DFT results

At the G₀W₀@r²SCAN, with spin-orbit coupling where it matters, averaged at 300 K, over all directions level, LaGaO3 (space group Pm-3m) shows a mean hole mass by G0W0 of 1.42 mₑ.